Cs7Sn7SbSe12 (R3), (21-31) surface / r2SCAN+rVV10 (remark: perhaps lowered by a distortion) / surface energy γ 0.21 J m⁻²
VH2 (I4/mmm), (101) surface, ending in H over V / r²SCAN / surface energy γ 1.00 J m⁻²
Gd3Ni7B2 (P63/mmc), (10-12) surface / r²SCAN / surface energy γ 1.77 J m⁻²
Sn3W2O9 (P-1), (-111) surface / r²SCAN / surface energy γ 0.30 J m⁻²